Simulation summary

Q: What does r2SCAN give for rhombohedral Sc2PTe in R-3m, No. 166?
A: The density of states at the Fermi energy including spin-orbit interaction is 0.45 per eV per atom.

Task: estimate the r2SCAN result for hexagonal Co4NiPt in P6/mmm, No. 191.
Answer: density of states at the Fermi energy including spin-orbit interaction 0.65 per eV per atom and spin-orbit-corrected cohesive energy E_coh 4.73 eV atom⁻¹

Q: What does r2SCAN give for η-Hf3N2 in R-3m, No. 166?
A: The density of states at the Fermi energy including spin-orbit interaction is 0.25 per eV per atom and the spin-orbit-corrected cohesive energy E_coh is 7.14 eV atom⁻¹.

Task: estimate the r2SCAN result for monoclinic Ir2Ge5 in C2/c, No. 15.
Answer: density of states at the Fermi energy including spin-orbit interaction 0.31 per eV per atom